Calculated properties

Formula, Symmetry, System, Method, Remark, Result
Ti4Mn, I4/m, -, r²SCAN, -, quadrupole coupling size (Mn) 7.23 MHz; highest NQR line (Mn) 2.17 MHz
C2H9BKN, P2_1/c, substitutional O on the N site, HSE06, -, transition level above valence band (+1/0) 2.02 eV; transition level below conduction band (+1/0) 3.00 eV; transition level above valence band (0/-1) 3.89 eV; transition level below conduction band (0/-1) 1.13 eV
Mg3MoN4, C2/m, -, r²SCAN, -, electron mass (at 30° from c) 1.6 m_e; electron mass (along b) 1.6 m_e; electron mass (at 30° from the normal to the bc plane) 2.4 m_e
YPt5Sn2, Immm, -, r²SCAN, -, volume 19.1 Å³/atom
LaYS3, P21/m, "(100) surface, ending in S over Y (out of YS), S (out of YS) and LaS, from the bulk band edges", HSE06, -, surface electron affinity 4.27 eV
SrAgNiF6, P2_1/c, -, r2SCAN+U shifted to the HSE06 gap, -, refractive index at long wavelengths 1.83; electronic permittivity 3.34; refractive index at 589 nm 2.33; birefringence at long wavelengths 0.291; birefringence at 589 nm 0.809; onset of direct absorption at 1 per μm 1.85 eV
Nb6NiPd, I4/mmm, -, r²SCAN, -, mean Bader charge (Nb) 0.36 e; mean Bader charge (Ni) -0.89 e; mean Bader charge (Pd) -1.27 e
ZrTiN2O, C2/m, -, r2SCAN+rVV10, -, formation energy -2.32 eV/atom
Ga3AsTe2Se, Cm, -, r2SCAN and r2SCAN+rVV10, -, refractive indices for light polarised (at θ = 35° from z and φ = 0° from x) 3.026; refractive indices for light polarised (along b) 3.110; refractive indices for light polarised (at θ = 55° from z and φ = 180° from x) 3.117
C12H18N4O6, P2_1/c, -, r2SCAN+rVV10, -, mean Bader charge (C) 0.57 e; mean Bader charge (H) 0.12 e; mean Bader charge (O) -1.05 e; mean Bader charge (N) -0.69 e
Te2Se, P6_3mc, -, r2SCAN+rVV10 and r2SCAN, -, largest shear thickness coupling k2 10.8 %; largest clamped film e31f 1.62 C/m²; largest harvesting figure 2.8 GPa
TlNbO3, P4mm, -, HSE06, -, volume 16.6 Å³/atom
Ti3TaC, C2/m, "neutral C vacancy, 30-atom cell", r2SCAN+SOC, -, density of states within about 0.4 eV of the Fermi level 0.955 states/eV per atom
RaVF6, C2/m, -, HSE06, -, sizes of the largest moments within atomic spheres (V) 0.78 μB
Y5Zr3N8, R-3m, "substitutional Hf on the Zr site, site fraction 1/6", PBEsol, -, substitution energy -0.01 eV
MgNiTi2O6, R3, -, r2SCAN+U, -, energy above hull 0.0 meV/atom; density 4.48 g/cm³
Hf2FeCoIr2Al2, P-4m2, -, r²SCAN, -, mean Bader charge (Hf) 1.66 e; mean Bader charge (Fe) -0.61 e; mean Bader charge (Co) -0.63 e; mean Bader charge (Ir) -2.88 e; mean Bader charge (Al) 1.84 e
SrMg8Al4, I4/mmm, -, r²SCAN, -, quadrupole coupling size (Al) 2.02 MHz; highest NQR line (Al) 0.550 MHz
Pd8In2Se, P4/mmm, -, r²SCAN, -, superconducting temperature at other mu star (0.10) 0.00 K; superconducting temperature at other mu star (0.16) 0.00 K
Ca3BiMn4O12, Pm, -, r2SCAN+U, -, states at Fermi level with spin-orbit coupling 0.12 per eV per atom
NbTaW4CN5, Pm, -, r²SCAN, -, formation energy -0.60 eV/atom
SmFeGe2O7, P2_1/c, -, HSE06, 4f levels left out, calculated least direct gap 4.04 eV
CaZn3Si, Imma, -, r²SCAN, -, mean interband ε2 from 800 to 2500 nm 26
PdPt3Zn4, P4/mmm, -, WC, -, volume 13.9 Å³/atom
RbCu2RhCl8, P-3, -, r2SCAN+rVV10, -, site moments (Cu) 0.52 μB; site moments (Rh) 0.11 μB
Am4Pd3Au, Pmm2, -, r²SCAN, -, mean Bader basin volume (Am) 23.7 Å³; mean Bader basin volume (Pd) 24.9 Å³; mean Bader basin volume (Au) 27.2 Å³
La3Y2Co2, C2/m, -, r²SCAN, -, net magnetic moment 0.00 μB/atom
Pd7InAs2Te2, I4/mmm, -, r²SCAN, -, permittivity at 633 nm (ε1) -13; permittivity at 633 nm (ε2) 23
R-3c LaAlO3(0001) on Fm-3m K2Pt(111), -, -, r2SCAN+rVV10, -, work of separation 0.928 J/m²; shortest distance across 2.63 Å; interface dipole 0.934 eV
IrO2, Pa-3, +3% biaxial strain in the (001) plane, PBEsol, -, "density of states within about 0.4 eV of the Fermi level 0.634 states/eV per atom; energy relative to the unstrained cell 26.13 meV/atom; mean in-plane stress, positive in tension 14.41 GPa"
rocksalt MgO, -, Al–F defect pair (Al_{Mg}–F_{O}), PBE0, -, binding energy (positive if they attract) (Al_Mg(+1) + F_O(+1) → Al_Mg–F_O(+2)) -0.58 eV
PuSBr, Pmmn, -, r2SCAN+rVV10, -, mean electron effective mass 7.80 m_e